Simulation summary

monoclinic RbCO2F (No. 11) was studied in r²SCAN, where its mean Bader atomic volume of rubidium equals 26.4 Å3, its mean Bader atomic volume of carbon equals 3.7 Å3, its mean Bader atomic volume of oxygen equals 19.0 Å3 and its mean Bader atomic volume of fluorine equals 16.9 Å3.
Within r²SCAN, rhombohedral KPd2O3 (No. 166) is found to have a mean Bader atomic volume of potassium of 19.4 Å3, a mean Bader atomic volume of palladium of 17.0 Å3 and a mean Bader atomic volume of oxygen of 12.8 Å3.
orthorhombic YScPd (No. 62) was studied in r²SCAN, where its mean Bader atomic volume of yttrium equals 18.2 Å3, its mean Bader atomic volume of scandium equals 13.3 Å3 and its mean Bader atomic volume of palladium equals 37.2 Å3.
monoclinic Cu2Au7Ga2 (No. 12) was studied in r²SCAN, where its mean Bader atomic volume of copper equals 11.8 Å3, its mean Bader atomic volume of gold equals 19.2 Å3 and its mean Bader atomic volume of gallium equals 13.1 Å3.
MgNi2Sn2 (Pmmn) was studied in r²SCAN, where its mean Bader atomic volume of magnesium equals 5.8 Å3, its mean Bader atomic volume of nickel equals 16.9 Å3 and its mean Bader atomic volume of tin equals 23.2 Å3.
tetragonal Nb2Ir2In (No. 127) was studied in r²SCAN, where its mean Bader atomic volume of niobium equals 13.2 Å3, its mean Bader atomic volume of iridium equals 20.6 Å3 and its mean Bader atomic volume of indium equals 19.7 Å3.
trigonal ScInGeBr6 (No. 149) was studied in r²SCAN+rVV10, where its mean Bader atomic volume of scandium equals 10.5 Å3, its mean Bader atomic volume of indium equals 30.6 Å3, its mean Bader atomic volume of germanium equals 17.3 Å3 and its mean Bader atomic volume of bromine equals 38.4 Å3.
monoclinic Sc6SbAs2S3 (No. 12) was studied in r²SCAN, where its mean Bader atomic volume of scandium equals 11.2 Å3, its mean Bader atomic volume of antimony equals 33.8 Å3, its mean Bader atomic volume of arsenic equals 29.5 Å3 and its mean Bader atomic volume of sulfur equals 26.4 Å3.
Within r²SCAN, tetragonal Ni3Pd (No. 139) is found to have a mean Bader atomic volume of nickel of 10.8 Å3 and a mean Bader atomic volume of palladium of 14.7 Å3.
Within r²SCAN, monoclinic La2Mo2C3 (No. 12) is found to have a mean Bader atomic volume of lanthanum of 21.1 Å3, a mean Bader atomic volume of molybdenum of 16.4 Å3 and a mean Bader atomic volume of carbon of 13.6 Å3.
Within r²SCAN, Sr5Ti2N6 (P-1) is found to have a mean Bader atomic volume of strontium of 18.7 Å3, a mean Bader atomic volume of titanium of 8.8 Å3 and a mean Bader atomic volume of nitrogen of 19.4 Å3.
monoclinic La8Zn2Sn (No. 12) was studied in r²SCAN, where its mean Bader atomic volume of lanthanum equals 30.3 Å3, its mean Bader atomic volume of zinc equals 30.7 Å3 and its mean Bader atomic volume of tin equals 42.9 Å3.
La2Cu3Si (Fmmm) was studied in r²SCAN, where its mean Bader atomic volume of lanthanum equals 22.7 Å3, its mean Bader atomic volume of copper equals 19.4 Å3 and its mean Bader atomic volume of silicon equals 23.8 Å3.
rhombohedral ordered Cs0.5K0.5BaI3 (No. 146) was studied in r²SCAN+rVV10, where its mean Bader atomic volume of cesium equals 41.1 Å3, its mean Bader atomic volume of potassium equals 23.7 Å3, its mean Bader atomic volume of barium equals 29.8 Å3 and its mean Bader atomic volume of iodine equals 61.2 Å3.
orthorhombic CaThGa3 (No. 63) was studied in r²SCAN, where its mean Bader atomic volume of calcium equals 15.7 Å3, its mean Bader atomic volume of thorium equals 25.5 Å3 and its mean Bader atomic volume of gallium equals 25.7 Å3.
monoclinic CsAu(NH3) (No. 15) was studied in r²SCAN, where its mean Bader atomic volume of cesium equals 36.9 Å3, its mean Bader atomic volume of gold equals 39.1 Å3, its mean Bader atomic volume of nitrogen equals 19.0 Å3 and its mean Bader atomic volume of hydrogen equals 4.2 Å3.
Within r²SCAN, orthorhombic Ag3NbO4 (No. 31) is found to have a mean Bader atomic volume of silver of 19.2 Å3, a mean Bader atomic volume of niobium of 11.7 Å3 and a mean Bader atomic volume of oxygen of 15.3 Å3.
orthorhombic Pd4SnSb (No. 62) was studied in r²SCAN, where its mean Bader atomic volume of palladium equals 17.2 Å3, its mean Bader atomic volume of tin equals 16.7 Å3 and its mean Bader atomic volume of antimony equals 17.5 Å3.
chalcopyrite MgSnP2 was studied in r²SCAN, where its mean Bader atomic volume of magnesium equals 6.9 Å3, its mean Bader atomic volume of tin equals 22.4 Å3 and its mean Bader atomic volume of phosphorus equals 35.4 Å3.
Within r²SCAN, rhombohedral SrGa3(BO3)4 (No. 155) is found to have a mean Bader atomic volume of strontium of 15.4 Å3, a mean Bader atomic volume of gallium of 6.9 Å3, a mean Bader atomic volume of boron of 1.5 Å3 and a mean Bader atomic volume of oxygen of 13.1 Å3.
Heusler Ni2HfAl (Fm-3m) was studied in r²SCAN, where its mean Bader atomic volume of nickel equals 16.8 Å3, its mean Bader atomic volume of hafnium equals 12.8 Å3 and its mean Bader atomic volume of aluminum equals 8.8 Å3.
trigonal YPt2In2 (No. 164) was studied in r²SCAN, where its mean Bader atomic volume of yttrium equals 14.9 Å3, its mean Bader atomic volume of platinum equals 26.3 Å3 and its mean Bader atomic volume of indium equals 20.5 Å3.
Within r²SCAN+rVV10, monoclinic C7H7BrN2O (No. 4) is found to have a mean Bader atomic volume of carbon of 9.8 Å3, a mean Bader atomic volume of hydrogen of 5.1 Å3, a mean Bader atomic volume of oxygen of 15.8 Å3, a mean Bader atomic volume of nitrogen of 15.6 Å3 and a mean Bader atomic volume of bromine of 36.3 Å3.
Within r²SCAN, Nb6SnBi (Pm-3) is found to have a mean Bader atomic volume of niobium of 17.5 Å3, a mean Bader atomic volume of tin of 22.1 Å3 and a mean Bader atomic volume of bismuth of 24.2 Å3.
Within r²SCAN, Rh4GeSb3 (Pm) is found to have a mean Bader atomic volume of rhodium of 17.4 Å3, a mean Bader atomic volume of germanium of 15.4 Å3 and a mean Bader atomic volume of antimony of 19.1 Å3.
Within r²SCAN, orthorhombic Sr2AgSn3 (No. 69) is found to have a mean Bader atomic volume of strontium of 21.8 Å3, a mean Bader atomic volume of silver of 29.6 Å3 and a mean Bader atomic volume of tin of 37.6 Å3.
Within r²SCAN, Sc5O6 (C2/m) is found to have a mean Bader atomic volume of scandium of 9.2 Å3 and a mean Bader atomic volume of oxygen of 13.6 Å3.
Within r²SCAN, Ta2NbAlB8 (P6/mmm) is found to have a mean Bader atomic volume of tantalum of 11.6 Å3, a mean Bader atomic volume of niobium of 11.4 Å3, a mean Bader atomic volume of aluminum of 4.3 Å3 and a mean Bader atomic volume of boron of 8.7 Å3.
C8H8CuN10O4 (P21/c) was studied in r²SCAN+rVV10, where its mean Bader atomic volume of copper equals 10.0 Å3, its mean Bader atomic volume of carbon equals 8.8 Å3, its mean Bader atomic volume of oxygen equals 15.7 Å3, its mean Bader atomic volume of nitrogen equals 13.0 Å3 and its mean Bader atomic volume of hydrogen equals 4.8 Å3.
Within r²SCAN, triclinic La3RuIn (No. 2) is found to have a mean Bader atomic volume of lanthanum of 27.3 Å3, a mean Bader atomic volume of ruthenium of 26.5 Å3 and a mean Bader atomic volume of indium of 38.5 Å3.
Within r²SCAN, orthorhombic CuScSnS3 (No. 62) is found to have a mean Bader atomic volume of copper of 13.3 Å3, a mean Bader atomic volume of scandium of 10.1 Å3, a mean Bader atomic volume of tin of 25.0 Å3 and a mean Bader atomic volume of sulfur of 25.8 Å3.